Calculated properties

Within a model fitted to full electron-phonon transport (PBEsol, on bands fitted to HSE06's, with spin-orbit coupling), tetragonal SnMgP$_{2}$ [I$\bar{4}$2d] is found to have a maximum p-type power factor (direction-averaged, from a model fitted to full matrix elements) of 12 μW/(cm K²).